Calculated properties

## BaAl2Se2S2 (space group #66)
r²SCAN+rVV10 results
valence-band separation Ev1 − Ev2: 0.19 eV